DFT-HSE06 gives YTaGe (space group P4/nmm) a calculated Eg of 0.0 eV.